formula	space group	functional	result
RbDyO2	R-3m, No. 166	PBEsol	unit cell volume (hexagonal axes, 12 atoms) 200.5 Å³
VCuCl2F	P2/m, No. 10	PET-OMat-S (machine-learned potential)	cell volume 95.12 Å³; number of atoms in the cell 5
NpB6 (neptunium hexaboride)	Pm-3m, No. 221	r2SCAN	volume of the conventional unit cell 69.09 Å³; number of atoms in the cell 7; volume per atom 9.870 Å³
ReMoWO9	P3m1	PBE	unit cell volume (Z = 1) 166.4 Å³; volume per atom 13.86 Å³
HfTiSi	P4/nmm, No. 129	TM	volume of the conventional unit cell (6 atoms) 101.2 Å³; volume per atom 16.86 Å³
Mn3Si (trimanganese silicide)	I-4, No. 82	r2SCAN	cell volume 440.0 Å³; number of formula units Z 8
RhCd8In15Ge8As32	P1, No. 1	r2SCAN+rVV10	unit-cell volume 1681 Å³; number of atoms in the cell 64
RuNi2Si6	I4/mmm, No. 139	PBE	volume of the conventional unit cell 251.4 Å³; number of atoms in the cell 18
CdZnGe2P4	I-4, No. 82	r2SCAN	volume of the conventional unit cell 338.6 Å³; number of formula units Z 2
YPtAu2	P4/mmm, No. 123	PET-OMAD-S (machine-learned potential)	unit cell volume (4 atoms) 72.70 Å³
Cd3Hg2Te5	R3m, No. 160	HSE06	unit-cell volume (hexagonal axes) 1060 Å³; number of formula units Z 3
Al (aluminium)	-	PET-MAD-S 1.6 (machine-learned potential)	unit cell volume 63.71 Å³; number of atoms in the cell 4